r2SCAN predicts that Ba5Au5Zn2 in C2/m, #12 has a convex hull distance ΔE_hull of 42 meV per atom, an energy of cohesion of 3.17 eV per atom, a DOS at the Fermi level of 0.70 per eV per atom, a γ_band of 19.7 mJ/(mol K²), a D_calc of 8.05 g/cm³ and a ΔHf (incl. SOC) of -0.645 eV per atom. r2SCAN gives SnTaO3 in C2, #5 a convex hull distance ΔE_hull of 108 meV per atom, an energy of cohesion of 6.31 eV per atom, a DOS at the Fermi level of 0.009 per eV per atom, a γ_band of 0.10 mJ/(mol K²), a D_calc of 6.91 g/cm³ and a ΔHf (incl. SOC) of -2.356 eV per atom. r2SCAN+U+rVV10 gives Ag5CuCl8 in I-4, #82 a convex hull distance ΔE_hull of 37 meV per atom, a DOS at the Fermi level of 0.51 per eV per atom, a γ_band of 16.9 mJ/(mol K²) and a D_calc of 4.75 g/cm³. r2SCAN predicts that Sc5TaIr6 in Immm, #71 has a convex hull distance ΔE_hull of 28 meV per atom, an energy of cohesion of 6.92 eV per atom, a DOS at the Fermi level of 0.29 per eV per atom, a γ_band of 8.3 mJ/(mol K²), a D_calc of 13 g/cm³ and a ΔHf (incl. SOC) of -1.002 eV per atom. r2SCAN gives Yb2CuGe6 in C2/m, #12 a convex hull distance ΔE_hull of 5 meV per atom, an energy of cohesion of 3.89 eV per atom, a DOS at the Fermi level of 0.55 per eV per atom, a γ_band of 11.61 mJ/(mol K²), a D_calc of 8.07 g/cm³ and a ΔHf (incl. SOC) of -0.430 eV per atom. r2SCAN predicts that Mg5In in Cm, #8 has a convex hull distance ΔE_hull of 25 meV per atom, an energy of cohesion of 1.87 eV per atom, a DOS at the Fermi level of 0.36 per eV per atom, a γ_band of 5.16 mJ/(mol K²) and a D_calc of 2.89 g/cm³. r2SCAN gives BaSrPtAg in Amm2, #38 a convex hull distance ΔE_hull of 42 meV per atom, an energy of cohesion of 3.67 eV per atom, a DOS at the Fermi level of 0.44 per eV per atom, a γ_band of 4.16 mJ/(mol K²), a D_calc of 7.20 g/cm³ and a ΔHf (incl. SOC) of -0.537 eV per atom. r2SCAN predicts that ScAgSn in F-43m, #216 has a convex hull distance ΔE_hull of 21 meV per atom, an energy of cohesion of 3.86 eV per atom, a DOS at the Fermi level of 0.12 per eV per atom, a γ_band of 0.87 mJ/(mol K²), a D_calc of 6.63 g/cm³ and a ΔHf (incl. SOC) of -0.480 eV per atom.